We ran PET-OMAD-S+D3(BJ) (machine-learned potential) on ordered Cd0.5Mg0.5S0.5Se0.5 (space group P3m1) and found that its unit cell volume (4 atoms) is 98.09 Å³.

We ran PET-OMAD-S (machine-learned potential) on MnP-type iridium monosilicide (space group Pnma) and found that its unit cell volume is 111.8 Å³ and its number of atoms in the cell is 8.